compound, symmetry, method, formation energy [eV/atom], experiment
cubic K2ReBr6, -, r²SCAN+rVV10, -1.17, "formation enthalpy -1036 kJ/mol, or -1.193 eV/atom (single crystal, 298 K)"
W6Mo5Mn, P-1, r2SCAN, 0.04, -